First-principles data

tetragonal TaV<sub>5</sub>W<sub>4</sub> (P4/mmm, tetragonal)
functional: r²SCAN
ΔE<sub>hull</sub>: 59 meV per atom
atomisation energy per atom: 6.38 eV per atom
density of states at the Fermi level: 1.01 per eV per atom
bare linear specific-heat coefficient γ<sub>b</sub>: 23.9 mJ/(mol K²)
mass density: 13.26 g/cc
heat of formation with spin-orbit effects included: -0.050 eV per atom

rhombohedral TaV<sub>2</sub>Mo<sub>2</sub> (R-3m, rhombohedral)
functional: r²SCAN
ΔE<sub>hull</sub>: 46 meV per atom
atomisation energy per atom: 5.83 eV per atom
density of states at the Fermi level: 0.80 per eV per atom
bare linear specific-heat coefficient γ<sub>b</sub>: 9.35 mJ/(mol K²)
mass density: 10.42 g/cc
heat of formation with spin-orbit effects included: -0.119 eV per atom

CoGaAl (P42/mmc)
functional: PBEsol+DMFT
linear specific heat coefficient γ: 4.590 mJ/(mol K²)

tetragonal FePbGe (P4/mbm, tetragonal)
functional: PBEsol+DMFT
linear specific heat coefficient γ: 60.39 mJ/(mol K²)

filled skutterudite BaIr<sub>4</sub>As<sub>12</sub>
functional: r²SCAN
ΔE<sub>hull</sub>: 71 meV per atom
atomisation energy per atom: 4.36 eV per atom
density of states at the Fermi level: 0.55 per eV per atom
bare linear specific-heat coefficient γ<sub>b</sub>: 22.1 mJ/(mol K²)
mass density: 9.28 g/cc
heat of formation with spin-orbit effects included: -0.530 eV per atom

tetragonal neodymium disulfide (NdS2) (P4/nmm, tetragonal)
functional: r²SCAN
ΔE<sub>hull</sub>: 94 meV per atom
density of states at the Fermi level: 0.15 per eV per atom
bare linear specific-heat coefficient γ<sub>b</sub>: 1.08 mJ/(mol K²)
mass density: 5.33 g/cc
expt.: NdS2 (phase not stated): density 5.36 g/cm³ (x-ray)

orthorhombic SrCu<sub>6</sub>Ga<sub>6</sub> (Immm, orthorhombic)
functional: r²SCAN
ΔE<sub>hull</sub>: 42 meV per atom
atomisation energy per atom: 3.45 eV per atom
density of states at the Fermi level: 0.29 per eV per atom
bare linear specific-heat coefficient γ<sub>b</sub>: 9.0 mJ/(mol K²)
mass density: 7.63 g/cc

orthorhombic V<sub>3</sub>AlC (Pnma, orthorhombic)
functional: r²SCAN
ΔE<sub>hull</sub>: 119 meV per atom
atomisation energy per atom: 5.43 eV per atom
density of states at the Fermi level: 0.74 per eV per atom
bare linear specific-heat coefficient γ<sub>b</sub>: 8.75 mJ/(mol K²)
mass density: 5.24 g/cc